Task: estimate the r2SCAN+rVV10 result for Cu₂CdSnTe₄(001)/ZnTe(100).
Answer: ideal work of separation (W_sep) 0.912 J m-2, minimum distance across the interface d_min 2.54 angstrom and interfacial dipole -0.549 eV

Task: estimate the DFT-PBEsol result for Ti2GeN (P63/mmc).
Answer: modulus of rigidity (G) 97 GPa and modulus of elasticity in tension 248 GPa

Q: What does r2SCAN+rVV10 give for CaF₂(111)/NiSi₂(111) (remark: an idealized interface; this method failed its lab check)?
A: The inverse areal capacitance of the interface with ions held fixed is 3.1 m²/F and the interface contribution to EOT (frozen ions) is 1.1 angstrom.

Task: estimate the r2SCAN+rVV10 with HSE06 band edges result for a LaFeO₃(100)/YScO₃(100) heterostructure.
Answer: valence band offset (LaFeO₃ relative to YScO₃) 0.846 eV and conduction band offset (LaFeO₃ relative to YScO₃) -1.80 eV

Task: estimate the r2SCAN+rVV10 result for Fe(110) on a Mo-terminated MoC(0001) substrate.
Answer: separation work 4.54 J m-2, adhesion work (no more than twice the surface energy of the metal) 4.54 J m-2, Young–Dupré contact angle 53 degrees and interfacial separation 2.18 angstrom

Q: What does DFT-r2SCAN give for Sc4CoNi2Pd (R-3m)?
A: The 4d-projected electron count per Pd site in the occupied bands is 9.3 and the barycentre of the filled part of the Pd 4d band referenced to the Fermi energy is -3.97 eV.

Q: What does DFT-r2SCAN give for the 193Ir Mössbauer resonance in CrRh₆Ir₂ (C2/m)?
A: The isomeric shift of iridium referred to Ir metal is 0.76 mm/s.

Task: estimate the r2SCAN shifted to the HSE06 gap result for Sm₃Si₆N₁₁ (P4bm).
Answer: refractive index extrapolated to infinite wavelength 2.17, clamped-ion dielectric permittivity ε(∞) 4.72, 589 nm refractive index 2.23, birefringence in the long-wavelength limit 0.051, birefringence (λ = 589 nm) 0.054 and Abbe number 31

Q: What does DFT-PBEsol give for IrRh (Pmmn)?
A: The atomic volume is 14 Å3/atom.

Q: What does r2SCAN+rVV10 give for C₁₈H₃₀Cl₂O₂P₂PtS₂ (P-1)?
A: The me* (2° from [101]) is 1.4 m_e and the me* (21° from [1−1−1]) is 7.6 m_e.

Task: estimate the BEEF-vdW result for Zr₂AlSi₂ (Immm).
Answer: calculated energy band gap 0.0 eV

Q: What does HSE06 + SOC give for valence-band holes in B2 AgF?
A: The largest ratio of power factor to scattering time at room temperature is 26 ×10¹⁰ W/(m K² s), the largest ratio of power factor to scattering time at 600 K is 60 ×10¹⁰ W/(m K² s) and the largest ratio of power factor to scattering time at 900 K is 84 ×10¹⁰ W/(m K² s).